Y3Ru2Au in P4/mmm was studied in PET-OMat-S (machine-learned potential), where its enthalpy of formation equals -0.52 eV/atom.